Simulation summary

Formula	Space group	Theory	Remark	Result
Y4TeS2	No. 166	r2SCAN+rVV10	-	total magnetic moment 0.00 μB per formula unit
Sc2Zr2B5C	No. 164	r2SCAN	-	net moment 0.00 μB/formula unit
CaCu16Cd7Si8S32	No. 8	HSE06	-	total magnetic moment 0.00 μB per formula unit
Ca2FeAlAsO3	P4/nmm	r2SCAN	-	total spin moment 0.00 μB/formula unit
NaLiPb2F6	P3	r2SCAN+rVV10	-	magnetic moment 0.00 μB/formula unit
Y2WCrC3	No. 8	r2SCAN	-	magnetic moment per formula unit 0.92 μB
Co3Ni7	Amm2	r2SCAN	-	net magnetic moment 10.39 μB per formula unit
CaLa6Co2	No. 71	r2SCAN	-	magnetic moment 0.00 μB per formula unit
CsGa(SO4)2	No. 147	r2SCAN+rVV10	-	net moment 0.00 μB/formula unit
SrAl2Te4	No. 125	PBE	-	net moment per formula unit 0.00 μB
RbSn3As3	No. 62	r2SCAN+rVV10	-	magnetic moment 0.00 μB per formula unit
PbMnZnF6	No. 149	mBEEF	another spin order may be lower	magnetic moment per formula unit 5.00 μB
FeCo2Ge6	No. 164	r2SCAN	-	magnetic moment 0.00 μB/formula unit
bismuth titanate	No. 42	PBE	-	total magnetization per formula unit 0.00 Bohr magnetons
RbGd2CuO4	P-3m1	r2SCAN+U+rVV10	-	total magnetic moment 0.00 μB per formula unit
spinel MnCr2S4	Fd-3m	PBE	-	magnetic moment 1.00 μB/formula unit
Cd4Te3S	No. 25	r2SCANh	-	total spin moment per formula unit 0.00 μB
SrHfSnS5	C2/m	r2SCAN	-	total spin moment 0.00 μB per formula unit
(CHNCl2)(Cl2)	No. 2	r2SCAN+D4	-	total magnetic moment per formula unit 0.00 μB
TbRu3B2	No. 191	PBE	4f moments left out	total magnetic moment 0.00 μB per formula unit
K3Ta2O7	No. 139	r2SCAN	the magnetic order is undecided	total magnetization per formula unit 1.00 Bohr magnetons
AcBr2F	P63/mmc	r2SCAN+rVV10	-	total magnetic moment per formula unit 0.00 μB
CaNdNi4P4	P4/mmm	r2SCAN	4f moments left out	total magnetic moment 0.00 μB per formula unit
YAlBr6	No. 146	r2SCAN	-	magnetic moment 0.00 μB/formula unit